Computed values

L10 MnPd (P4/mmm, No. 123) by r²SCAN+DMFT at 600 K with a fixed double counting -> magnetic-ion contribution to the states at the poorer edge of the DMFT gap (0 if there is no gap or a wide band sets it) 0.00 %
Cd4SnTe5 (R3m) by PBEsol+D3(BJ) -> enthalpy of formation -0.18 eV/atom
frohbergite (FeTe2), O at the Te position (O_{Te}), in the growth that favours it most by r²SCAN with HSE06 band edges (remark: further charges may be stable) -> defect formation enthalpy with the Fermi energy at midgap 3.19 eV
MnFe5Ge3 (P-31m) by r2SCAN -> net magnetic moment μ 1.26 Bohr magnetons per atom